DFT results

## VRuRhGa in P4mm
DFT (r2SCAN) results
V magnetic moment: 1.00 μB
Ru magnetic moment: -0.12 μB
Rh magnetic moment: 0.17 μB